Q: What does PBEsol give for GaNbO4 (gallium niobate) [Pnc2]?
A: The volume of the conventional unit cell (12 atoms) is 127.4 Å³.

Task: estimate the r²SCAN result for Sc12Ti5N18 [P-1].
Answer: volume of the conventional unit cell (35 atoms) 385.7 Å³